Calculated properties

YHf5N6 (C2/m)
functional: r2SCAN
total moment μ_tot: 0.00 μB per formula unit

NaHg2AlTe4 (I-42m)
functional: r2SCAN+rVV10
total moment μ_tot: 0.00 μB per formula unit

AlBe3PSe3 (R3m)
functional: HSE06
total moment μ_tot: 0.00 μB per formula unit

ZrTi4N5 (I4/m)
functional: PBEsol
total moment μ_tot: 0.00 μB per formula unit

PaMnRbN3 (P2_1/m)
functional: r2SCAN
total moment μ_tot: 0.00 μB per formula unit

Ti2Co4GeAl (P4/mmm)
functional: r2SCAN
remark: another spin order may be lower
total moment μ_tot: 3.01 μB per formula unit

InZn2AgSe4 (P6_3mc)
functional: r2SCAN+rVV10
total moment μ_tot: 0.00 μB per formula unit

HgAg2S2 (C2/c)
functional: r2SCAN+rVV10
total moment μ_tot: 0.00 μB per formula unit

Ca5Ir3O12 (P-62m)
functional: r2SCAN
remark: the magnetic order is undecided
total moment μ_tot: 1.66 μB per formula unit

Ni11Ge2Se4 (P4mm)
functional: r2SCAN+rVV10
remark: the magnetic order is undecided
total moment μ_tot: 0.04 μB per formula unit

Mn3MgSe3Te (P3m1)
functional: r2SCAN
remark: not the ground state
total moment μ_tot: 15.00 μB per formula unit

AuCo3Ca2 (R-3m)
functional: LDA
remark: another spin order may be lower
total moment μ_tot: 3.28 μB per formula unit

Zn11Na2S12 (P4_2/nmc)
functional: r2SCAN+rVV10
total moment μ_tot: 0.00 μB per formula unit

Ir6CrW (P4/mmm)
functional: PBEsol
total moment μ_tot: 1.83 μB per formula unit

TaSe (I4/mmm)
functional: r2SCAN+rVV10
total moment μ_tot: 0.00 μB per formula unit

PdPtFeMn (P4mm)
functional: PBE
total moment μ_tot: 0.00 μB per formula unit

UYO4 (I4_1/amd)
functional: r2SCAN+U
remark: the magnetic order is undecided
total moment μ_tot: 1.00 μB per formula unit

xifengite (Fe5Si3)
functional: r2SCAN+rVV10
total moment μ_tot: 0.00 μB per formula unit

Cr5S8 (C2/m)
functional: r2SCAN+rVV10
remark: the magnetic order is undecided
total moment μ_tot: 8.00 μB per formula unit

Ru4IrRhCo8 (Pm)
functional: PBEsol
remark: another spin order may be lower
total moment μ_tot: 11.34 μB per formula unit

Cd4Te3Se (P-43m)
functional: r2SCAN+rVV10
total moment μ_tot: 0.00 μB per formula unit

BiMgBaSb (P4/nmm)
functional: r2SCAN+rVV10
total moment μ_tot: 0.00 μB per formula unit

Ag4TeO5 (C2/c)
functional: r2SCAN
total moment μ_tot: 0.00 μB per formula unit

CaHfZrN3 (P3m1)
functional: PBEsol
total moment μ_tot: 0.00 μB per formula unit

GdNbN2S (P3m1)
functional: PBE
total moment μ_tot: 0.00 μB per formula unit

gamma′-Ni3Al (Pm-3m)
functional: LDA
remark: doubtful: the run may have ended in a false, metastable or unconverged electronic or spin state
total moment μ_tot: 0.00 μB per formula unit

Zn2Mg4Ca (I4/mmm)
functional: r2SCAN
total moment μ_tot: 0.00 μB per formula unit

Co3Fe (R-3m)
functional: r2SCAN
remark: another spin order may be lower
total moment μ_tot: 8.25 μB per formula unit

HgAu7Pd4La (Imm2)
functional: r2SCAN
total moment μ_tot: 0.00 μB per formula unit

W5Ta6Ti (Amm2)
functional: r2SCAN
total moment μ_tot: 0.00 μB per formula unit

Mg4Te3Br2 (I-4m2)
functional: r2SCAN+rVV10
total moment μ_tot: 0.00 μB per formula unit

zinc blende CdS
functional: r2SCAN
total moment μ_tot: 0.00 μB per formula unit